La4SiTe2Se [P2/m] was studied in r2SCAN+rVV10, where its unit-cell volume equals 252.6 Å³ and its number of formula units Z equals 1.
MgCoO2 [P4/mmm] was studied in r2SCAN+U+rVV10, where its unit cell volume (4 atoms) equals 37.64 Å³ and its volume per atom equals 9.410 Å³.
Within DFT-r2SCAN, Al6AuPdBa2 [R-3m, rhombohedral] is found to have a volume of the unit cell (hexagonal axes) of 696.3 Å³ and a number of atoms in the cell of 30.
Within DFT-r2SCAN, CuSrCa2O4 [Cmmm, orthorhombic] is found to have a unit cell volume (16 atoms) of 230.3 Å³.
Al2Ni6Ho3 [Im-3m, cubic] was studied in DFT-r2SCAN, where its volume of the conventional unit cell equals 686.8 Å³ and its number of formula units Z equals 4.
PtCa [P213, cubic] was studied in DFT-r2SCAN, where its cell volume V equals 173.8 Å³, its number of formula units Z equals 4 and its volume per atom equals 21.73 Å³.
Within r2SCANh, strontium tin oxide [Imma, orthorhombic] is found to have a cell volume V (Z = 4) of 262.8 Å³ and a volume per atom of 13.14 Å³.
Hf6CN5 [C2/m, monoclinic] was studied in PET-OMAD-S (machine-learned potential), where its unit cell volume equals 276.3 Å³, its number of atoms in the cell equals 24 and its volume per atom equals 11.51 Å³.
1T-TiSe2 [P-3m1] was studied in PBE+D3, where its unit cell volume (3 atoms) equals 61.62 Å³.
Ni6PtCo2 [C2/m, monoclinic] was studied in DFT-PBEsol, where its volume of the conventional unit cell equals 197.8 Å³ and its number of atoms in the cell equals 18.
TaLiO2 [R3m, rhombohedral] was studied in SevenNet-l3i5 (machine-learned potential), where its cell volume V (hexagonal axes) equals 121.5 Å³ and its number of atoms in the cell equals 12.
Within mBEEF, Rb2Cs2OBr2 [I4/mmm, tetragonal] is found to have a cell volume of 564.2 Å³ and a number of formula units Z of 2.